{"compound": "CaCoNiAs2", "space_group": "I-4m2", "method": "r2SCAN meta-GGA", "colour CIELAB (L*)": 75, "colour CIELAB (a*)": 1, "colour CIELAB (b*)": 8, "colour CIELAB (C*)": 8}
{"compound": "BaRhGa4", "space_group": "Pmma", "method": "r2SCAN meta-GGA", "colour CIELAB (L*)": 77, "colour CIELAB (a*)": -1, "colour CIELAB (b*)": -1, "colour CIELAB (C*)": 1}
{"compound": "Ta4NbW3", "space_group": "Pmmm", "method": "r2SCAN meta-GGA", "colour CIELAB (L*)": 75, "colour CIELAB (a*)": 3, "colour CIELAB (b*)": 0.00, "colour CIELAB (C*)": 3}
{"compound": "Cr2GaC", "space_group": "P63/mmc", "method": "r2SCAN meta-GGA", "colour CIELAB (L*)": 77, "colour CIELAB (a*)": -5, "colour CIELAB (b*)": 8, "colour CIELAB (C*)": 9}
{"compound": "YAg2Au4Al", "space_group": "R-3m", "method": "r2SCAN meta-GGA", "colour CIELAB (L*)": 87, "colour CIELAB (a*)": -1, "colour CIELAB (b*)": 2, "colour CIELAB (C*)": 2}
{"compound": "La2Rh2Sb", "space_group": "P4/mbm", "method": "r2SCAN meta-GGA", "colour CIELAB (L*)": 76, "colour CIELAB (a*)": 1, "colour CIELAB (b*)": 2, "colour CIELAB (C*)": 2}
{"compound": "YAu2Zn4", "space_group": "Cmmm", "method": "r2SCAN meta-GGA", "colour CIELAB (L*)": 84, "colour CIELAB (a*)": -3, "colour CIELAB (b*)": 2, "colour CIELAB (C*)": 3}
{"compound": "Sr2Ag5Zn2", "space_group": "P4/mmm", "method": "r2SCAN meta-GGA", "colour CIELAB (L*)": 91, "colour CIELAB (a*)": -1, "colour CIELAB (b*)": 2, "colour CIELAB (C*)": 2}
{"compound": "ZrVP", "space_group": "Pnma", "method": "r2SCAN meta-GGA", "colour CIELAB (L*)": 77, "colour CIELAB (a*)": 2, "colour CIELAB (b*)": 2, "colour CIELAB (C*)": 3}
{"compound": "ScHfZr2", "space_group": "R3m", "method": "r2SCAN meta-GGA", "colour CIELAB (L*)": 80, "colour CIELAB (a*)": 0.00, "colour CIELAB (b*)": 3, "colour CIELAB (C*)": 3}
{"compound": "Mg4Pt5Sb4", "space_group": "R3m", "method": "r2SCAN meta-GGA", "colour CIELAB (L*)": 69, "colour CIELAB (a*)": 7, "colour CIELAB (b*)": -1, "colour CIELAB (C*)": 7}
{"compound": "LaIn4SnS8", "space_group": "R3m", "method": "r²SCAN+rVV10", "colour CIELAB (L*)": 56, "colour CIELAB (a*)": 3, "colour CIELAB (b*)": -1, "colour CIELAB (C*)": 3}
{"compound": "Sr2Zn3In4Sn", "space_group": "P-4m2", "method": "r2SCAN meta-GGA", "colour CIELAB (L*)": 81, "colour CIELAB (a*)": 2, "colour CIELAB (b*)": -5, "colour CIELAB (C*)": 5}
{"compound": "LaYNi2Ga2", "space_group": "P-3m1", "method": "r2SCAN meta-GGA", "colour CIELAB (L*)": 77, "colour CIELAB (a*)": 6, "colour CIELAB (b*)": 4, "colour CIELAB (C*)": 7}
{"compound": "Sc4Mg3In2", "space_group": "P-3m1", "method": "r2SCAN meta-GGA", "colour CIELAB (L*)": 78, "colour CIELAB (a*)": 3, "colour CIELAB (b*)": 8, "colour CIELAB (C*)": 9}
{"compound": "MnRuPtZn", "space_group": "F-43m", "method": "r2SCAN meta-GGA", "colour CIELAB (L*)": 79, "colour CIELAB (a*)": 3, "colour CIELAB (b*)": 2, "colour CIELAB (C*)": 3}